Computed values

Q: What does r2SCAN+rVV10 give for CsCrICl2 [Fmmm]?
A: The density is 4.15 g/cm³, the energy above competing phases is 61 meV/atom and the cohesive energy is 3.28 eV/atom.

Q: What does r2SCAN meta-GGA give for KGa3 [I-4m2]?
A: The density is 4.33 g/cm³, the energy above competing phases is -29 meV/atom and the cohesive energy is 2.57 eV/atom.

Task: estimate the r2SCAN+U result for MgNiO2 [Fd-3m].
Answer: density 5.18 g/cm³

Q: What does DFT (PBEsol) give for YNb2Rh2 [I4/mmm]?
A: The density is 8.96 g/cm³ and the states at Fermi level is 0.44 per eV per atom.